Computed values

monoclinic CsMoCl3 in C2/c
functional: r²SCAN+U
unit cell volume: 633.8 Å³
number of formula units Z: 4

monoclinic SbAs3Se8 in Cm
functional: rev-vdW-DF2
conventional cell volume (24 atoms): 605.4 Å³

orthorhombic WMoN2 in Pmma
functional: r²SCAN
remark: doubtful: the cells may differ in a second way, such as a distortion that only some of them made, so their differences needn't come from the stated change
cell volume: 80.07 Å³
number of formula units Z: 2

orthorhombic AgGaO2 (silver gallate) in Cmmm
functional: SevenNet-l3i5 (machine-learned potential)
unit cell volume: 243.7 Å³
number of formula units Z: 4
volume per atom: 15.23 Å³

tetragonal SrSbSe2F in P4/nmm
functional: revPBE+D3(BJ)
unit cell volume (10 atoms): 236.4 Å³

orthorhombic ZrS2 (zirconium disulphide) in Cmc21
functional: rev-vdW-DF2
unit cell volume: 272.5 Å³
number of formula units Z: 4

tetragonal LiScO2 (lithium scandium oxide) in I41/amd
functional: HSE06
unit cell volume (Z = 4): 162.2 Å³

trigonal Mn2AlSi2 in P-3m1
functional: r²SCAN+rVV10
remark: not the ground state
cell volume (5 atoms): 68.41 Å³

trigonal Hf3SiNb2N6 in P-3m1
functional: WC
unit-cell volume: 128.4 Å³
number of formula units Z: 1
volume per atom: 10.70 Å³

gamma-Si3N4 in Fd-3m
functional: revPBE
conventional cell volume (56 atoms): 482.3 Å³
volume per atom: 8.612 Å³

rhombohedral Cr2AlNbSe6 in R3
functional: PBEsol
cell volume V (hexagonal axes): 587.4 Å³
number of formula units Z: 3

tetragonal NaAgS in P4/nmm
functional: revTPSS
unit cell volume (Z = 2): 117.0 Å³
volume per atom: 19.49 Å³

orthorhombic Sr3La4C14 in Immm
functional: r²SCAN
unit-cell volume: 743.0 Å³
number of atoms in the cell: 42

monoclinic ordered Ni4Sn0.5Ge0.5 in C2/m
functional: MACE-MPA-0 (machine-learned potential)
unit cell volume (20 atoms): 266.0 Å³

Bi2As2Se3O4 in Amm2
functional: PBEsol
volume of the unit cell: 387.4 Å³
number of atoms in the cell: 22
volume per atom: 17.61 Å³

tetragonal FeNiPt6 in I4/mmm
functional: EAM (force field)
volume of the conventional unit cell (16 atoms): 221.8 Å³
volume per atom: 13.86 Å³

Li3Cr2VO6 in C2/m
functional: r²SCAN+U
cell volume (24 atoms): 211.2 Å³

rhombohedral AuAgPb6 in R-3m
functional: PET-OMat-S (machine-learned potential)
cell volume V (hexagonal axes, Z = 3): 684.0 Å³

rhombohedral Ca4Th3UN8 in R-3m
functional: r²SCAN
conventional cell volume (hexagonal axes, 48 atoms): 783.8 Å³

trigonal CaAlSn5 in P3
functional: r²SCAN
unit cell volume: 1990 Å³
number of atoms in the cell: 63

monoclinic HfW2VSi4 in Pm
functional: PET-OMat-S (machine-learned potential)
cell volume (Z = 2): 236.4 Å³

rhombohedral SrNiPd2In4 in R-3m
functional: r²SCAN
cell volume V (hexagonal axes): 522.2 Å³
number of formula units Z: 3

trigonal Co3WN5 in P3m1
functional: r²SCAN
conventional cell volume: 740.9 Å³
number of formula units Z: 8

tetragonal PbCaVO4 in I4mm
functional: LDA
cell volume: 169.6 Å³
number of atoms in the cell: 14